* trigonal Ca2Eu4KLa5 [P-3m1]: r²SCAN+rVV10 net magnetic moment 32.43 μB/formula unit
* orthorhombic Th3Tl5 [Cmcm]: r2SCAN meta-GGA net magnetic moment 0.00 μB/formula unit
* rhombohedral MgO7Zn6 [R3]: HSE06 hybrid DFT net magnetic moment 0.00 μB/formula unit
* monoclinic BaH2O14Se4V2 [P2_1/c]: r²SCAN+U net magnetic moment 2.00 μB/formula unit